Within rVV10, a sheet of AgHS (Aem2) (2 layers) is found to have a harmonic mean of the directional hole effective masses of 0.422 m₀.

orthorhombic ZnAl14Si (Amm2, orthorhombic) was studied in DFT (r2SCAN), where its color coordinate L* equals 97, its a* value equals 0.00, its b* value equals 0.00 and its CIE 1976 a,b chroma equals 0.00.